Simulation summary

Calculations on the point defect S$_\text{Hg}$ in HgCdS$_2$ (Pna2$_1$, No. 33) (in the growth that favours it most) with r2SCAN+rVV10 with HSE06 band edges yield a defect formation energy of the +2 charge state for E$_F$ at the valence band edge of 0.87 eV, a defect formation energy of the +1 charge state for E$_F$ at the valence band edge of 1.16 eV, a defect formation energy of the 0 charge state for E$_F$ at the valence band edge of 1.72 eV, a defect formation energy of the -1 charge state for E$_F$ at the valence band edge of 3.13 eV and a defect formation energy of the -2 charge state for E$_F$ at the valence band edge of 4.32 eV. Calculations on the point defect Te$_\text{Se}$ in Ag$_2$Al$_2$TeSe$_3$ (C2, No. 5) (site 4c at 0.25 0.27 0.71, in the growth that favours it most) with r2SCAN+rVV10 with HSE06 band edges yield a defect formation energy of the +2 charge state for E$_F$ at the valence band edge of 0.67 eV, a defect formation energy of the +1 charge state for E$_F$ at the valence band edge of 0.18 eV and a defect formation energy of the 0 charge state for E$_F$ at the valence band edge of 0.01 eV. With r2SCAN+rVV10 with HSE06 band edges, we obtain for the point defect H$_\text{i}$ in Sc$_2$TeS$_2$ (Immm, No. 71) (in the growth that favours it most) a defect formation energy of the +1 charge state for E$_F$ at the valence band edge of 0.45 eV and a defect formation energy of the -1 charge state for E$_F$ at the valence band edge of 2.89 eV. Calculations on Ba vacancy in Ba3NF3 (P21/m) (site 2e at 0.22 0.25 0.92, in equilibrium with the phases into which the crystal would decompose) with r2SCAN with HSE06 band edges (remark: further charges may be stable) yield a defect formation energy of the -1 charge state for E$_F$ at the valence band edge of 4.03 eV and a defect formation energy of the -2 charge state for E$_F$ at the valence band edge of 4.79 eV. Calculations on the point defect Vac$_\text{Se}$ in K$_2$GeSe$_3$ (P$\bar{1}$, No. 2) (site 2i at 0.37 0.81 0.92, in the growth that favours it most) with r2SCAN+rVV10 with HSE06 band edges (remark: further charges may be stable) yield a defect formation energy of the +2 charge state for E$_F$ at the valence band edge of 0.14 eV, a defect formation energy of the +1 charge state for E$_F$ at the valence band edge of 0.34 eV and a defect formation energy of the 0 charge state for E$_F$ at the valence band edge of 0.99 eV. With r2SCAN+rVV10 with HSE06 band edges, we obtain for the point defect Vac$_\text{Br}$ in GaPoBr (P2$_1$/c, No. 14) (in the growth that favours it most) a defect formation energy of the +1 charge state for E$_F$ at the valence band edge of 0.22 eV, a defect formation energy of the 0 charge state for E$_F$ at the valence band edge of 1.32 eV and a defect formation energy of the -1 charge state for E$_F$ at the valence band edge of 2.55 eV. With r2SCAN with HSE06 band edges, we obtain for the point defect Vac$_\text{O}$ in Cu$_2$GaAlO$_4$ (P$\bar{3}$m1, No. 164) (site 2d at 1/3 2/3 0.09, in the growth that favours it most) (remark: further charges may be stable) a defect formation energy of the +2 charge state for E$_F$ at the valence band edge of 2.29 eV and a defect formation energy of the 0 charge state for E$_F$ at the valence band edge of 3.29 eV. With r2SCAN+rVV10 with HSE06 band edges, we obtain for Sr on Ag's site in CaAgSbTe3 (P21/m) (in the growth that favours it most) a defect formation energy of the +1 charge state for E$_F$ at the valence band edge of 1.37 eV and a defect formation energy of the -1 charge state for E$_F$ at the valence band edge of 3.32 eV. With r2SCAN+rVV10 with HSE06 band edges, we obtain for interstitial Sn in Sn3TeSe8 (R-3m) (in the growth that favours it most) (remark: further charges may be stable) a defect formation energy of the +2 charge state for E$_F$ at the valence band edge of 0.59 eV, a defect formation energy of the +1 charge state for E$_F$ at the valence band edge of 0.84 eV and a defect formation energy of the 0 charge state for E$_F$ at the valence band edge of 1.14 eV. With r2SCAN+rVV10 with HSE06 band edges, we obtain for the point defect C$_\text{O}$ in Te$_2$SO$_7$ (Pmn2$_1$, No. 31) (site 4b at 0.24 0.91 0.87, in the growth that favours it most) (remark: further charges may be stable) a defect formation energy of the -2 charge state for E$_F$ at the valence band edge of 9.98 eV. With r2SCAN with HSE06 band edges, we obtain for the point defect Sb$_\text{Sc}$ in double perovskite Ba$_2$ScSbO$_6$ (in the growth that favours it most) (remark: further charges may be stable) a defect formation energy of the +2 charge state for E$_F$ at the valence band edge of -5.09 eV and a defect formation energy of the +1 charge state for E$_F$ at the valence band edge of -1.90 eV. Calculations on Te on Bi's site in ZrCoBi (F-43m) (in the growth that favours it most) with r2SCAN with HSE06 band edges (remark: further charges may be stable) yield a defect formation energy of the +1 charge state for E$_F$ at the valence band edge of -0.79 eV and a defect formation energy of the 0 charge state for E$_F$ at the valence band edge of 0.50 eV. Calculations on interstitial S in Ca3SeS2 (P-3m1) (in the growth that favours it most) with r2SCAN with HSE06 band edges (remark: further charges may be stable) yield a defect formation energy of the +2 charge state for E$_F$ at the valence band edge of 1.60 eV, a defect formation energy of the +1 charge state for E$_F$ at the valence band edge of 1.78 eV, a defect formation energy of the 0 charge state for E$_F$ at the valence band edge of 1.94 eV and a defect formation energy of the -2 charge state for E$_F$ at the valence band edge of 8.03 eV. Calculations on Sn on Bi's site in Bi5O7(NO3) (P21/c) (site 4e at 0.3 0.56 0.41, in equilibrium with the phases into which the crystal would decompose) with r2SCAN with HSE06 band edges yield a defect formation energy of the -1 charge state for E$_F$ at the valence band edge of 4.48 eV. With r2SCAN with HSE06 band edges, we obtain for the point defect Cu$_\text{Zn}$ in Cu$_2$ZnSnS$_4$ (I$\bar{4}$, No. 82) (in the growth that favours it most) a defect formation energy of the 0 charge state for E$_F$ at the valence band edge of 0.68 eV and a defect formation energy of the -1 charge state for E$_F$ at the valence band edge of 0.85 eV. Calculations on the point defect Vac$_\text{Hg}$ in Mg$_2$HgCdS$_4$ (I$\bar{4}$2m, No. 121) (in the growth that favours it most) with r2SCAN with HSE06 band edges (remark: further charges may be stable) yield a defect formation energy of the +4 charge state for E$_F$ at the valence band edge of 1.12 eV, a defect formation energy of the +3 charge state for E$_F$ at the valence band edge of 1.40 eV, a defect formation energy of the +2 charge state for E$_F$ at the valence band edge of 1.28 eV, a defect formation energy of the +1 charge state for E$_F$ at the valence band edge of 2.62 eV, a defect formation energy of the 0 charge state for E$_F$ at the valence band edge of 2.91 eV and a defect formation energy of the -1 charge state for E$_F$ at the valence band edge of 3.55 eV. Calculations on the point defect Vac$_\text{O}$ in C$_6$H$_4$Ag$_2$N$_2$O$_5$ (P2$_1$/c, No. 14) (site 4e at 0.18 0.52 0.25, in equilibrium with the phases into which the crystal would decompose) with r2SCAN+rVV10 with HSE06 band edges (remark: further charges may be stable) yield a defect formation energy of the 0 charge state for E$_F$ at the valence band edge of 1.47 eV. Calculations on interstitial H in BaCa(CO3)2 (P321) (in the growth that favours it most) with r2SCAN with HSE06 band edges yield a defect formation energy of the +1 charge state for E$_F$ at the valence band edge of -1.12 eV and a defect formation energy of the -1 charge state for E$_F$ at the valence band edge of 5.73 eV. With r2SCAN with HSE06 band edges, we obtain for the point defect K$_\text{Ba}$ in BaPdTeO$_6$ (P312, No. 149) (in equilibrium with the phases into which the crystal would decompose) (remark: further charges may be stable) a defect formation energy of the 0 charge state for E$_F$ at the valence band edge of 1.81 eV and a defect formation energy of the -1 charge state for E$_F$ at the valence band edge of 2.44 eV. With r2SCAN with HSE06 band edges, we obtain for the point defect P$_\text{Si}$ in Li$_2$CdSiS$_4$ (Pmn2$_1$, No. 31) (in the growth that favours it most) a defect formation energy of the +1 charge state for E$_F$ at the valence band edge of -1.26 eV, a defect formation energy of the 0 charge state for E$_F$ at the valence band edge of 1.73 eV, a defect formation energy of the -1 charge state for E$_F$ at the valence band edge of 4.49 eV and a defect formation energy of the -2 charge state for E$_F$ at the valence band edge of 8.71 eV. With r2SCAN with HSE06 band edges, we obtain for the point defect Zr$_\text{Ti}$ in Zr$_5$Ti$_7$O$_{24}$ (Pc, No. 7) (site 2a at 0.35 0.08 0.75, in the growth that favours it most) (remark: further charges may be stable) a defect formation energy of the 0 charge state for E$_F$ at the valence band edge of 0.31 eV. Calculations on the point defect Ti$_\text{Ta}$ in Ca$_2$Ta$_2$O$_7$ (C2/m, No. 12) (in the growth that favours it most) with r2SCAN with HSE06 band edges (remark: further charges may be stable) yield a defect formation energy of the +1 charge state for E$_F$ at the valence band edge of 0.85 eV, a defect formation energy of the 0 charge state for E$_F$ at the valence band edge of 2.05 eV and a defect formation energy of the -1 charge state for E$_F$ at the valence band edge of 3.35 eV. With r2SCAN with HSE06 band edges, we obtain for the point defect Vac$_\text{Sn}$ in Cd$_2$SnGeP$_4$ (I$\bar{4}$, No. 82) (in the growth that favours it most) (remark: further charges may be stable) a defect formation energy of the +2 charge state for E$_F$ at the valence band edge of 1.08 eV, a defect formation energy of the +1 charge state for E$_F$ at the valence band edge of 1.48 eV, a defect formation energy of the 0 charge state for E$_F$ at the valence band edge of 1.88 eV, a defect formation energy of the -1 charge state for E$_F$ at the valence band edge of 3.47 eV, a defect formation energy of the -2 charge state for E$_F$ at the valence band edge of 4.93 eV and a defect formation energy of the -3 charge state for E$_F$ at the valence band edge of 6.98 eV. With r2SCAN with HSE06 band edges, we obtain for the point defect Mg$_\text{La}$ in La$_2$NBr$_2$F (Ibam, No. 72) (in the growth that favours it most) a defect formation energy of the +1 charge state for E$_F$ at the valence band edge of 1.63 eV, a defect formation energy of the 0 charge state for E$_F$ at the valence band edge of 2.56 eV and a defect formation energy of the -1 charge state for E$_F$ at the valence band edge of 3.54 eV.